Calculated properties

Within r²SCAN, LiNbO3-type ZnSnO3 [R3c] is found to have a specific heat (300 K) of 0.424 J/g·K.

cubic TaNiCuAl [F4̄3m] was studied in r²SCAN, where its λ_dip (reflectance) equals 400 nm and its dip reflectance equals 41 %.

Sn-119 Moessbauer spectrometry of monoclinic Hf₂Ti₄Sn₃N₃ [C2/c] was studied in r²SCAN, where its average isomer shift relative to CaSnO₃ or SnO₂ equals 1.96 mm/s.

Within HSE06, orthorhombic GaCrF₅ [Immm] is found to have a calculated minimum vertical gap between the valence and conduction bands of 3.66 eV.

orthorhombic BaPd₂Bi [Pmmn] was studied in r²SCAN+rVV10, where its rigidity modulus equals 15.6 GPa, its Young's modulus equals 42.3 GPa, its Poisson's ratio equals 0.36, its theoretical density equals 8.84 g/cm^3, its bulk modulus equals 48.2 GPa and its universal anisotropic index equals 1.4.

tetragonal Fr₄FeSbCl₁₂ [P4/mmm] was studied in r²SCAN+U+rVV10, where its conduction-band effective mass parallel to the ab plane equals 1.5 mₑ and its electron effective mass along c equals 4.3 mₑ.

Within PBE0, monoclinic Li₂WO₃(TeO₃) [P2₁/c] is found to have a heat of formation of -1.88 eV per atom.

Within r²SCAN, tetragonal La₂RhPdP₂O₂ [P4̄m2] is found to have a λ_dip (reflectance) of 740 nm and a dip reflectance of 15 %.

Within r²SCAN, orthorhombic SnNb₂F₁₁ [Ibam] is found to have a theoretical density of 3.99 g/cm^3.

orthorhombic MgBeS₂ [Pmn2₁] was studied in r²SCAN+rVV10, where its calculated electronic band gap equals 2.92 eV.

Within r²SCAN, rhombohedral TaNb₅C₆ [R3] (in the TaNb₅N₆ lattice) is found to have a density of states within about 0.4 eV of the Fermi energy of 0.595 states/eV per atom.

Within r²SCAN+D3(BJ)-ATM, monoclinic KRuO₃ [P2₁/c] (+1% isotropic strain within the (001) plane) is found to have a magnetic moment of 0.20 μB/atom.

Within r²SCAN + spin-orbit coupling, tetragonal Mg₂AuInS₄ [I4̄2m] is found to have a spin-splitting energy ΔE (VB) of 10 meV, a spin-splitting parameter α of the valence band of 0.22 eV Å, an energy separation of the spin-split conduction bands of 0.00 meV and a conduction-band spin-splitting coefficient α of 0.16 eV Å.

orthorhombic Zr₃B₄ [Immm] was studied in r²SCAN, where its density of states within about 0.2 eV of the Fermi energy equals 0.441 states/eV per atom.

Within r²SCAN with HSE06 band edges, vanadium at the zinc position in orthorhombic Zn₂BeO₃ [Imm2] (remark: further charges may be stable) is found to have a trap level Et − Ev (3+/2+) of 1.07 eV, a trap depth Ec − Et (3+/2+) of 2.50 eV, a trap level Et − Ev (2+/1+) of 1.74 eV and a trap depth Ec − Et (2+/1+) of 1.83 eV.

amorphous Al₀.₆₉Ba₀.₃₁O₁.₃₄ was studied in r²SCAN with HSE06's shift (remark: a learned potential made the glass), where its calculated Tauc band gap equals 5.533 eV and its n (λ = 633 nm) equals 1.697.